First-principles data

compound, space group, case, theory, result
Sm2CuAs3O, Pnma, -, r2SCAN meta-GGA, mean Bader basin volume (Sm) 17.5 Å³; mean Bader basin volume (Cu) 13.1 Å³; mean Bader basin volume (As) 24.8 Å³; mean Bader basin volume (O) 14.5 Å³
CoNiCuAl2, P3m1, "substitutional Li impurity at the Cu site, 1 in 6", DFT (PBEsol), density of states within about 0.4 eV of the Fermi level 0.600 states/eV per atom